r2SCAN+SOC gives Cu2CdGeTe4 (space group I-42m) (remark: The undoped crystal's own electrons and holes change the coefficient by 10 μV/K or more up to 10¹⁹ per cm³ at 300 K, up to 10²⁰ at 600 K and up to 10²⁰ at 900 K, and the second set's often at heavier doping and lower temperature too. Those values, of which some even have their sign reversed, hang on the gap, and on giving electrons and holes the same relaxation time. r2SCAN usually makes a gap too narrow. HSE06 gives these bands a gap of 0.48 eV) an intrinsic Seebeck coefficient at 300 K with DOS scattering of -89 μV K⁻¹, an intrinsic Seebeck coefficient at 600 K with DOS scattering of -73 μV K⁻¹ and an intrinsic Seebeck coefficient at 900 K with DOS scattering of -57 μV K⁻¹.